DFT results

Task: estimate the r2SCAN + SOC result for hexagonal Co1 Ga3 Ge2 Hf3 (space group P-62m, #189).
Answer: spin magnetization μ₀M 0.11 T

Q: What does DFT (r2SCAN) give for NaScSiO4 (space group Pnma)?
A: The crystal density is 3.26 g/cm^3, the E<sub>hull</sub> (compound itself excluded from the hull) is -10 meV atom⁻¹ and the cohesive energy (E<sub>coh</sub>) is 6.18 eV atom⁻¹.

Q: What does DFT (r2SCAN) give for trigonal F9 Na1 Pb2 Rb3 (space group P-3m1, #164)?
A: The principal EFG component V<sub>zz</sub> at the Na site is 0.17 ×10²¹ V/m², the EFG asymmetry parameter η at the Na site is 0.00, the Na quadrupolar coupling constant C<sub>Q</sub> (absolute value) is 0.439 MHz, the Na NQR frequency ν<sub>NQR</sub> (highest line) is 0.219 MHz, the principal EFG component V<sub>zz</sub> at the Pb site is -3.81 ×10²¹ V/m² and the EFG asymmetry parameter η at the Pb site is 0.00.

Q: What does DFT (r2SCAN) give for tetragonal Ba1 Mg1 Pd1 Sn2 (space group P4/nmm, #129)?
A: The plasma frequency is 4.11 eV, the Fermi velocity v<sub>F</sub> (rms) is 6.22 ×10⁵ m/s, the ρ<sub>0</sub> × λ is 19.0 ×10⁻¹⁶ Ω m², the lowest plasma frequency ω<sub>p</sub> is 2.92 eV, the largest principal value of ω<sub>p</sub> is 4.59 eV and the product of bulk resistivity and mean free path (ρ<sub>0λ</sub>) along the optimal axis is 15.2 ×10⁻¹⁶ Ω m².